{"compound": "Ti4WRu5", "space_group": "P4/mmm, No. 123", "method": "r2SCAN meta-GGA", "density of states at the Fermi level [per eV per atom]": 0.43}
{"compound": "Mg2NiGe2", "space_group": "C2/m, No. 12", "method": "r2SCAN meta-GGA", "density of states at the Fermi level [per eV per atom]": 0.30}
{"compound": "ZrPt5Zn4", "space_group": "P4/mmm, No. 123", "method": "r2SCAN meta-GGA", "density of states at the Fermi level [per eV per atom]": 0.39}
{"compound": "Au2SnTe3", "space_group": "Imm2", "method": "r2SCAN+rVV10", "density of states at the Fermi level [per eV per atom]": 0.18}
{"compound": "Na2CuSb2", "space_group": "C2/m, No. 12", "method": "r2SCAN+rVV10", "density of states at the Fermi level [per eV per atom]": 0.29}
{"compound": "Rb4AgNp3O12", "space_group": "Im-3m, No. 229", "method": "r2SCAN+U", "density of states at the Fermi level [per eV per atom]": 0.16}
{"compound": "Ti2CoPt9", "space_group": "P4/mmm, No. 123", "method": "r2SCAN meta-GGA", "density of states at the Fermi level [per eV per atom]": 0.57}
{"compound": "Ca3Fe2Ge7", "space_group": "Cmmm, No. 65", "method": "r2SCAN meta-GGA", "density of states at the Fermi level [per eV per atom]": 0.51}